Computed values

Calculations on LaAu2ZnSi (space group I4mm) with DFT-r2SCAN yield a B0 of 106 GPa. With DFT-PBEsol, we obtain for AlB2-type ZrB2 a B0 of 251 GPa. In experiments on it, the bulk modulus is 218 GPa. With DFT-PBEsol, we obtain for C15 LaRh2 (space group Fd-3m) (in the LaPt2 lattice) a B0 of 112 GPa. Calculations on CsVWO6 (space group Imma) with DFT-r2SCAN yield a B0 of 140 GPa. Calculations on Pd7Ag2Hg3Te4 (space group P2/m) with r2SCAN+rVV10 yield a B0 of 116 GPa. Calculations on WRuGe2 (space group Fm-3m) with DFT-r2SCAN yield a B0 of 221 GPa. With r2SCAN+rVV10, we obtain for BaBe2N2 (space group I4/mmm) a B0 of 143 GPa. Calculations on HfZrSi2O8 (space group I-4m2) with DFT-PBEsol yield a B0 of 228 GPa. Calculations on BeZrSi (space group P6_3/mmc) with PET-OMAD-S (machine-learned potential) yield a B0 of 132 GPa. With r2SCAN+rVV10, we obtain for Rb3BiBr6 (space group P2_1/c) a B0 of 13 GPa. Calculations on Re2MnB3 (space group Cmcm) (ISPIN = 1) with DFT-PBE yield a B0 of 341 GPa. With PET-OMAD-S (machine-learned potential), we obtain for WAs2 (space group C2/m) a B0 of 149 GPa.